Nb$_3$B$_3$C in No. 63; r2SCAN; elastic constant C$_{44}$ 181 GPa; elastic constant C$_{55}$ 259 GPa; elastic constant C$_{66}$ 192 GPa
Zn$_2$Ge$_2$As$_3$P in No. 5; r2SCAN; elastic constant C$_{44}$ 59.0 GPa; elastic constant C$_{55}$ 41.6 GPa; elastic constant C$_{66}$ 60.6 GPa; elastic constant C$_{15}$ -13.9 GPa; elastic constant C$_{25}$ 0.7 GPa; elastic constant C$_{35}$ 13.4 GPa
SrCa$_2$Ag$_2$ in No. 127; r2SCAN; elastic constant C$_{11}$ 44.2 GPa; elastic constant C$_{12}$ 22.7 GPa; elastic constant C$_{13}$ 25.3 GPa; elastic constant C$_{33}$ 36.6 GPa; elastic constant C$_{44}$ 15.4 GPa; elastic constant C$_{66}$ 9.1 GPa
Y$_2$MgCoC in No. 123; r2SCAN; elastic constant C$_{11}$ 180 GPa; elastic constant C$_{12}$ 16.9 GPa; elastic constant C$_{13}$ 37.3 GPa; elastic constant C$_{33}$ 238 GPa; elastic constant C$_{44}$ 57.0 GPa; elastic constant C$_{66}$ 21.9 GPa
C$_6$H$_4$Ag$_2$N$_8$ in No. 33; r2SCAN+rVV10; elastic constant C$_{44}$ 6.3 GPa; elastic constant C$_{55}$ 10.4 GPa; elastic constant C$_{66}$ 1.9 GPa
BiAlSe in No. 11; r2SCAN+rVV10; elastic constant C$_{44}$ 20.0 GPa; elastic constant C$_{55}$ 7.5 GPa; elastic constant C$_{66}$ 10.1 GPa; elastic constant C$_{15}$ 0.9 GPa; elastic constant C$_{25}$ -4.7 GPa; elastic constant C$_{35}$ -5.7 GPa
Y$_2$Ni$_3$Si$_2$ in No. 12; r2SCAN; elastic constant C$_{11}$ 202 GPa; elastic constant C$_{12}$ 90.4 GPa; elastic constant C$_{13}$ 41.6 GPa; elastic constant C$_{22}$ 189 GPa; elastic constant C$_{23}$ 94.3 GPa; elastic constant C$_{33}$ 228 GPa
Y$_3$TaB$_7$ in No. 63; r2SCAN; elastic constant C$_{44}$ 165 GPa; elastic constant C$_{55}$ 162 GPa; elastic constant C$_{66}$ 128 GPa
Ca2SnIrO6 in P21/c; r2SCAN; elastic constant C$_{44}$ 84.0 GPa; elastic constant C$_{55}$ 60.5 GPa; elastic constant C$_{66}$ 88.7 GPa; elastic constant C$_{15}$ 0.7 GPa; elastic constant C$_{25}$ -3.8 GPa; elastic constant C$_{35}$ 13.6 GPa
RuSi4P4 in P1; r2SCAN; elastic constant C$_{24}$ 31.7 GPa; elastic constant C$_{25}$ -17.6 GPa; elastic constant C$_{26}$ -13.8 GPa; elastic constant C$_{34}$ -13.6 GPa; elastic constant C$_{35}$ 18.3 GPa; elastic constant C$_{36}$ 6.3 GPa
Na$_4$Sn$_3$S$_8$ in No. 15; r2SCAN; elastic constant C$_{46}$ 0.8 GPa
GeB$_3$ in No. 74; r2SCAN; elastic constant C$_{11}$ 300 GPa; elastic constant C$_{12}$ 49.6 GPa; elastic constant C$_{13}$ 62.2 GPa; elastic constant C$_{22}$ 368 GPa; elastic constant C$_{23}$ 64.4 GPa; elastic constant C$_{33}$ 357 GPa
HfZr$_3$Ti in No. 63; r2SCAN; elastic constant C$_{11}$ 156 GPa; elastic constant C$_{12}$ 82.1 GPa; elastic constant C$_{13}$ 62.2 GPa; elastic constant C$_{22}$ 173 GPa; elastic constant C$_{23}$ 47.0 GPa; elastic constant C$_{33}$ 197 GPa
filled skutterudite ThFe$_4$P$_{12}$; r2SCAN; elastic constant C$_{11}$ 385 GPa; elastic constant C$_{12}$ 64.6 GPa; elastic constant C$_{44}$ 145 GPa
Ti$_4$Si$_2$CN in No. 164; r2SCAN; elastic constant C$_{11}$ 315 GPa; elastic constant C$_{12}$ 94.2 GPa; elastic constant C$_{13}$ 118 GPa; elastic constant C$_{33}$ 366 GPa; elastic constant C$_{44}$ 159 GPa; elastic constant C$_{14}$ -1.1 GPa
TbRhIn$_5$ in No. 123; r2SCAN; elastic constant C$_{11}$ 142 GPa; elastic constant C$_{12}$ 41.6 GPa; elastic constant C$_{13}$ 54.1 GPa; elastic constant C$_{33}$ 137 GPa; elastic constant C$_{44}$ 38.3 GPa; elastic constant C$_{66}$ 34.7 GPa